Calculated properties

r2SCANh gives CsAg5Te3 (P42/mnm) a theoretical band gap of 0.75 eV.
r2SCAN+rVV10 with HSE06 band edges predicts that a nitrogen substitutional on selenium in MgCdSe2 (P-4m2) (under the most favorable growth conditions for the defect) has a formation energy with Fermi level at valence band top (charge +3) of 3.28 eV, a formation energy with Fermi level at valence band top (charge +2) of 3.08 eV, a formation energy with Fermi level at valence band top (charge +1) of 3.13 eV, a formation energy with Fermi level at valence band top (charge 0) of 3.21 eV and a formation energy with Fermi level at valence band top (charge -1) of 3.76 eV.
r2SCAN gives HfTi3C4 (Pm-3m) a volume of 10.8 Å³ per atom.
r2SCAN predicts that Ba2AgAu3Zn4 (P-4m2) has a field gradient Vzz (Ba) of 1.55 ×10²¹ V/m², a field gradient's asymmetry (Ba) of 0.33, a quadrupole coupling size (Ba) of 8.84 MHz, a highest NQR line (Ba) of 4.50 MHz, a field gradient Vzz (Ag) of 9.63 ×10²¹ V/m² and a field gradient's asymmetry (Ag) of 0.00.
r2SCAN+rVV10 predicts that Ge2BiSbSe5 (R3m) has an energy of formation of -0.25 eV per atom.
r2SCAN with spin–orbit coupling gives InPS4 (P-1) a valence spin splitting of 0.00 meV, a valence spin splitting coefficient α of 0.00 eV Å, a conduction spin splitting of 0.00 meV and a conduction spin splitting coefficient α of 0.00 eV Å.
r2SCAN predicts that SrAuAl (P213) has a resistivity rise at 300 K of 0.35 % per K, a resistivity at 77 K of 6.2 μΩ cm, a resistivity of 8nm wire along best of three axes at 300 K of 91 μΩ cm, a current weighted mean free path at 300 K of 15 nm, a Drude lifetime at 300 K of 23 fs and an electronic thermal conductivity by Wiedemann Franz at 300 K of 23 W/(m K).
HISS predicts that K4Na2PSb (P-6m2) has a bulk modulus of 17 GPa.
r2SCAN+rVV10 predicts that Cr2Se3 (R-3m) has an energy above hull of 65 meV/atom, a cohesive energy of 3.89 eV/atom and a density of 5.59 g/cm³. When Cr2Se3 (M (monoclinic, I2/m), C2/m) is measured, the density is 5.84 g/cm³ (X-ray density). When Cr2Se3 (phase not stated) is measured, the cohesive energy is 3.47 eV per atom (heats of formation).
r2SCAN predicts that Ag3Mg2SbO6 (P3_112) has a mean linear thermal expansion (1300 K) of 11.0 ppm/K.
r2SCAN gives Fe3B4 (Immm) an absorption of a small sphere in water (400 to 700 nm) of 14 μm²/μm³ and an absorption of a small sphere in water (700 to 1350 nm) of 5.2 μm²/μm³.
r2SCAN gives TiSn7O16 (Immm) a density of 6.60 g/cm³, an energy above competing phases of 15 meV/atom and a cohesive energy of 5.04 eV/atom.
r2SCAN gives the (10-10) surface of LaAl3C3 (P63mc) a surface ionization energy of 3.76 eV.
r2SCAN predicts that TlPO4·H2O (P-1) has a distance to the next valence band of 0.06 eV.
r2SCAN gives BiRuO4 (Pc) a mean Bader basin volume (Bi) of 16.8 Å³, a mean Bader basin volume (Ru) of 10.2 Å³ and a mean Bader basin volume (O) of 12.2 Å³.
HSE06+D3 gives Si6H14O5 (C2) (under an applied pressure of 3 GPa) a theoretical band gap of 4.57 eV.